{"compound": "BaPd3Sb2", "space_group": "C2/m", "method": "r2SCAN+rVV10", "cell volume (Z = 6) [Å³]": 826.6}
{"compound": "Al5Sb3Te3", "space_group": "Pmm2", "method": "r2SCANh", "cell volume (11 atoms) [Å³]": 340.2}
{"compound": "Y4Al3GaO12", "space_group": "P-1", "method": "DFT-LDA", "cell volume [Å³]": 201.7, "number of formula units Z": 1}
{"compound": "Ba4Bi4Se11", "space_group": "Pnnm", "method": "r2SCAN+rVV10", "cell volume (Z = 4) [Å³]": 2360}